Calculated properties

According to r2SCAN+rVV10, amorphous indium zinc oxide (In₀.₇₅Zn₀.₂₅O₁.₃₇₅) (remark: a learned potential made the glass) has a harmonic heat capacity at 500 K of 0.436 J/g·K and a harmonic heat capacity at 600 K of 0.447 J/g·K.
According to r2SCAN, MgPdGa₄ (Cmcm, #63) has a magnesium electric field gradient (V_zz) of 1.96 ×10²¹ V/m², an EFG asymmetry (Mg) of 0.45, a magnitude of C_Q(Mg) of 9.43 MHz, a highest NQR transition frequency for Mg of 2.73 MHz, a palladium electric field gradient (V_zz) of -0.57 ×10²¹ V/m² and an EFG asymmetry (Pd) of 0.50.
At the PBE0 level, Cu3Au-type ScPt₃ shows a magnetic moment of 0.06 μB/atom.
According to r2SCAN, Y6Co2Al (Immm) has a volume scaling exponent of the magnetic moment of 3.01 and a hydrostatic bulk modulus of 52.4 GPa.
At the r2SCAN+U level, NaNi2AtO6 (R3) shows a DOS effective mass m_d* of the conduction band of 0.43 m_0, a N_C (300 K) of 7e+18 per cm³, an E(next same-spin CB) − E(lowest CB) of 3.15 eV, an energy separation to the opposite-spin conduction band minimum of 0.03 eV, a m_h of 14 m_0 and a valence-band density-of-states effective mass of 14 m_0.
At the r2SCAN level, GdPuMn₂As₂O₂ (P4mm, #99) shows a gadolinium electric field gradient (V_zz) of 16.3 ×10²¹ V/m², an EFG asymmetry (Gd) of 0.03, a magnitude of C_Q(Gd) of 499 MHz, a highest NQR transition frequency for Gd of 250 MHz, a manganese electric field gradient (V_zz) of 2.07 ×10²¹ V/m² and an EFG asymmetry (Mn) of 0.40.
At the r2SCAN level, YCoGa₃Ge(1 1 2) surface (Cmcm, #63) (no spin) shows a surface energy per unit area of 1.08 J/m^2.
At the r2SCAN level, RbCuF₅ (P4/mmm, #123) shows an electron effective mass along [001] of 0.27 m_0.
According to r2SCAN+U shifted to the HSE06 gap, CoThF₆ (R3̄, #148) has a photon energy at which the direct absorption coefficient reaches 1 μm⁻¹ of 6.27 eV, a computed absorption onset relative to the band gap of 1.08 eV, a photon energy at which the direct absorption coefficient reaches 10 μm⁻¹ of 7.28 eV, an α_dir(589 nm) of 0.00 per μm and a photovoltaic efficiency limit of a 0.5 μm film from direct optical transitions of 0.0 %.
According to r2SCAN+rVV10 with HSE06 band edges, C_{As} in Rb₂Zn₂AsP (P6̄m2, #187) (in the growth that favours it most) has a midgap formation energy of 2.60 eV.
According to r2SCAN, the (331) surface of YPd2Sn (Fm-3m) has a surface energy per unit area of 1.19 J/m^2.
At the r2SCAN+rVV10 level, PbSn₂As₂ (R3̄m, #166) shows a 6s-projected local density of states at the Fermi level per eV per lead atom of 0.020, a 6p-projected local density of states at the Fermi level per eV per lead atom of 0.34, a 5s-projected local density of states at the Fermi level per eV per tin atom of 0.079, a 5p-projected local density of states at the Fermi level per eV per tin atom of 0.18, a 4s-projected local density of states at the Fermi level per eV per arsenic atom of 0.043 and a 4p-projected local density of states at the Fermi level per eV per arsenic atom of 0.14.
According to r2SCAN, CaGa4O7 (C2/c) (+4.5% shear strain between [100] and [010]) has an elastic strain energy of 1.906 meV atom⁻¹ and a τ_shear of 0.948 GPa.
At the r2SCAN+rVV10 level, TbPo (Fm3̄m, #225) shows a Fermi-level DOS including spin-orbit effects of 0.64 per eV per atom.
According to r2SCAN, KScSeS (R3m, #160) has an energy above the convex hull of 6 meV atom⁻¹, a cohesive energy E_c of 4.54 eV/atom and a mass density of 3.30 g/cm3.
At the r2SCAN+rVV10 level, Sr₅Sb₃F (I4/mcm, #140) (at 600 K) shows a cutoff frequency for 50% of the phonon heat transport in 100 nm grains of 44 cm⁻¹ and a cutoff frequency for 90% of the phonon heat transport in 100 nm grains of 118 cm⁻¹.